BaO [P63/mmc] was studied in DFT-r2SCAN, where its volume of the conventional unit cell equals 673.3 Å³ and its number of formula units Z equals 16.
Within DFT-PBE, bct elemental tin [I4/mmm] is found to have a unit cell volume (2 atoms) of 55.72 Å³.
FeCH3PO3·H2O [P21] was studied in r2SCAN+rVV10, where its volume of the unit cell (24 atoms) equals 231.4 Å³.
Ca6CoFeSe8O24 [I-4] was studied in r2SCAN+U, where its unit-cell volume (80 atoms) equals 1300 Å³.
wolframite indium orthotantalate was studied in DFT-r2SCAN, where its cell volume V (Z = 2) equals 145.9 Å³.
Pt3MnY2Si4 [P-4m2] was studied in DFT-r2SCAN, where its unit cell volume equals 170.7 Å³, its number of atoms in the cell equals 10 and its volume per atom equals 17.07 Å³.
Within BEEF-vdW, Ruddlesden–Popper Ti2Sr3O7 [I4/mmm] is found to have a conventional cell volume (Z = 2) of 319.9 Å³ and a volume per atom of 13.33 Å³.
Within DFT-PBEsol, FrAu3S2 [P-3m1] is found to have a volume of the unit cell (6 atoms) of 176.2 Å³.
bcc columbium was studied in ADP (force field), where its unit cell volume (2 atoms) equals 35.45 Å³.
Within r2SCAN+D4, 2H-TaSe2 [P63/mmc] is found to have a conventional cell volume (6 atoms) of 135.7 Å³.
Within DFT-PBE, MnNiGeSn [F-43m] is found to have a volume of the conventional unit cell of 269.2 Å³ and a number of atoms in the cell of 16.
ZrFe2Si2 [I4/mmm] was studied in DFT-PBE, where its unit cell volume (10 atoms) equals 138.8 Å³.
Within DFT-PBEsol, Pt2Co3Mo3 [Pmm2] is found to have a unit cell volume (8 atoms) of 109.3 Å³.
Pb2TiCaO6 [P4mm] was studied in LDA+U, where its unit cell volume equals 134.2 Å³, its number of atoms in the cell equals 10 and its volume per atom equals 13.42 Å³.
CdGe4Se5 [I4/mmm] was studied in DFT-PBEsol, where its unit-cell volume (20 atoms) equals 433.3 Å³.
SnIr3Ca2 [R-3m] was studied in MACE-MPA-0 (machine-learned potential), where its volume of the unit cell (hexagonal axes) equals 348.7 Å³, its number of atoms in the cell equals 18 and its volume per atom equals 19.37 Å³.
Within DFT-r2SCAN, AlCu2CaS4 [I-42m] is found to have a cell volume V (Z = 2) of 300.3 Å³.
ZnIn2S4 (indium zinc sulfide) [P-42m] was studied in DFT-HSE06, where its volume of the unit cell equals 170.0 Å³ and its number of formula units Z equals 1.
Within DFT-PBEsol, PbSnCs4Cl12 [P4/mmm] is found to have a volume of the conventional unit cell of 556.5 Å³ and a number of atoms in the cell of 18.
Within DFT-r2SCAN, AuCu4Hf [F-43m] is found to have a cell volume (Z = 4) of 326.9 Å³.
Within DFT-HSE06, ZnLi2SiS2Te2 [C2] is found to have a unit cell volume (Z = 2) of 374.7 Å³.
Within DFT-r2SCAN, Ti4BN3 [C2/m] is found to have a volume of the conventional unit cell of 158.4 Å³ and a number of formula units Z of 2.
Ti3Zr2HfN6 [C2/m] was studied in DFT-PBEsol, where its unit-cell volume (Z = 2) equals 255.0 Å³.
orthorhombic platinum monosilicide [Pnma] was studied in DFT-PBE, where its conventional cell volume (Z = 4) equals 122.9 Å³.